{"formula": "Sc₂Pt₂Sn intermetallic", "sg": "C2/c", "xc": "DFT-r2SCAN", "electrons per atom (filled shells, Sc 3d)": 1.8, "band centre from the Fermi level (filled shells, Sc 3d) [eV]": -2.52, "electrons per atom (filled shells, Pt 5d)": 9.0, "band centre from the Fermi level (filled shells, Pt 5d) [eV]": -3.93, "electrons per atom (filled shells, Sn 5s)": 1.4, "band centre from the Fermi level (filled shells, Sn 5s) [eV]": -8.27}
{"formula": "Zn2PdF6", "sg": "P-31m", "xc": "DFT-r2SCAN", "gap slope with pressure [meV/GPa]": 4.3, "computed gap slope with log volume [eV]": -0.42, "computed least direct gap slope with log volume [eV]": -0.44, "log moment slope with log volume": -0.01, "hydrostatic bulk modulus [GPa]": 96.1}
{"formula": "Sc₂CoRu₅B₂ (scandium cobalt ruthenium boride)", "sg": "P4/mbm", "xc": "DFT-r2SCAN", "states at the Fermi level [per eV per atom]": 0.70}
{"formula": "orthorhombic lanthanum tantalate", "case": "(010) in-plane biaxial strain of -2.4%", "xc": "HSE06+BSE", "remark": "doubtful", "binding energy of the lowest direct exciton [eV]": 0.453, "refractive index at 589 nm with excitons": 2.240}
{"formula": "BaAgP (barium silver phosphide)", "sg": "P6₃/mmc", "xc": "DFT-HSE06", "remark": "doubtful: it includes the strain energy of another functional's geometry", "formation energy [eV/atom]": -0.83}
{"formula": "cesium hexafluorouranate(V)", "sg": "R-3", "xc": "r²SCAN+U", "bulk modulus [GPa]": 14}
{"formula": "CaIn₂ intermetallic", "sg": "P6₃/mmc", "xc": "DFT-r2SCAN", "volume [Å³/atom]": 27.0}
{"formula": "SrSc₂(SeO₃)₄", "sg": "P-1", "xc": "DFT-r2SCAN", "hole mass (at 16° from [1−10]) [m_e]": 1.5, "hole mass (at 15° from [10−1]) [m_e]": 3.2, "hole mass (at 21° from [110]) [m_e]": 5.9}
{"formula": "lanthanum zinc pentaborate", "sg": "P2₁/c", "xc": "DFT-r2SCAN", "elastic constant (C11) [GPa]": 226, "elastic constant (C12) [GPa]": 109, "elastic constant (C13) [GPa]": 137, "elastic constant (C22) [GPa]": 263, "elastic constant (C23) [GPa]": 122, "elastic constant (C33) [GPa]": 238}
{"formula": "Co₃Rh intermetallic", "sg": "Pmm2", "xc": "DFT-r2SCAN", "absorption of a small sphere in water (400 to 700 nm) [μm²/μm³]": 10, "absorption of a small sphere in water (700 to 1350 nm) [μm²/μm³]": 3.3}
{"formula": "Co₂Si₃ (cobalt silicide)", "sg": "P-3m1", "xc": "DFT-r2SCAN", "plasma frequency [eV]": 3.21, "rms Fermi velocity [×10⁵ m/s]": 3.74, "resistivity times mean free path [×10⁻¹⁶ Ω m²]": 22.1, "lowest plasma frequency [eV]": 3.07, "highest plasma frequency [eV]": 3.27, "resistivity times mean free path along best axis [×10⁻¹⁶ Ω m²]": 21.7}
{"formula": "2H-molybdenum disulfide", "case": "complex of oxygen replacing sulfur and phosphorus replacing sulfur", "xc": "DFT-HSE06", "remark": "shallow levels aren't counted", "highest stable charge [e]": 0, "lowest stable charge [e]": -1}
{"formula": "Na₄BeAs₂ (sodium beryllium arsenide)", "sg": "R-3m", "xc": "GAM", "remark": "doubtful: it includes the strain energy of another functional's geometry", "formation energy [eV/atom]": -0.06}
{"formula": "TiReC₂ (titanium rhenium carbide)", "sg": "P6₃/mmc", "case": "(20-23)-oriented surface", "xc": "DFT-r2SCAN", "surface energy [J/m2]": 2.01}
{"formula": "Ta11Cr", "sg": "Cmmm", "case": "+0.8% biaxial strain in the (001) plane", "xc": "DFT-r2SCAN", "longest distance from Cr to its first shell of neighbours [Å]": 2.805, "strain normal to the (001) plane [%]": -0.960}
{"formula": "Li₂GdYF₈ (lithium gadolinium yttrium fluoride)", "sg": "I-4", "xc": "DFT-r2SCAN", "mean Bader charge (Li) [e]": 0.92, "mean Bader charge (Gd) [e]": 2.36, "mean Bader charge (Y) [e]": 2.41, "mean Bader charge (F) [e]": -0.83}